| formula | space group | case | theory | remark | result |
|---|---|---|---|---|---|
| AlGaSb2 | R3m | 4 + 4 superlattice | r²SCAN | - | mass density 4.844 g/cc; average nearest-neighbour interatomic distance 2.662 Å; a-axis length 4.354 Å; lattice parameter c 85.26 Å; avg. distance from Ga to its 4 NNs 2.661 Å; avg. distance from Al to its 4 NNs 2.670 Å |
| LaMgCu2Ge2 | No. 164 | - | r²SCAN | - | L* (CIELAB colour) 73; CIELAB a* 2; b* 0.00; C* 2 |
| Ba2Pt6SnSb | No. 12 | - | r²SCAN | - | ΔEf -0.7 eV atom⁻¹ |
| beta-germanium nitride | - | +2% biaxial strain parallel to (11-20) | r²SCAN | - | cell volume per atom 13 Å3/atom |
| molybdenum iron boride (Mo2FeB2) | No. 127 | - | PBEsol+DMFT | - | largest persistent d-electron local moment in the paramagnet 1.490 μ_B; largest instantaneous d-shell moment m_inst 2.141 μ_B |
| C8H9F8N4NiP | No. 15 | - | r²SCAN+rVV10 | - | highest spin moment in any atom-centred sphere 1.66 μ_B; stabilization energy of the best altermagnetic state over the best competing magnetic state -3.0 meV per magnetic atom |
| Mg2RhPt3Si4 | P-4m2 | - | r²SCAN | - | interband contribution to ε2 at 3 eV 9.3; interband contribution to ε2 at 5 eV 6.8 |
| CoZr6N4 | No. 63 | - | r²SCAN | - | bulk modulus B 200 GPa |
| Y6TeO12 | R-3 | O vacancy, site 18f at 0.03 0.22 0.4, in the growth that favours it most | r²SCAN with HSE06 band edges | - | energy of defect formation with the Fermi level at the gap centre 1.72 eV |
| CuAu9In2 | No. 123 | - | r²SCAN | - | In quadrupolar coupling constant CQ (absolute value) 6.34 MHz; In NQR frequency ν_NQR (highest line) 1.06 MHz |
| Ti2Nb2VB6 | No. 65 | - | r²SCAN | metallic, and in good metals electrons carry most of the heat | B/G 1.19; longitudinal sound velocity 9.54 km s⁻¹; transverse sound velocity 6.00 km s⁻¹; average sound velocity 6.61 km s⁻¹; θD 910 K; κ_min 2.6 W/mK |
| CaMgNp2O8 | No. 65 | - | r²SCAN+U | - | E_hull 27 meV atom⁻¹; mass density 6.87 g/cc |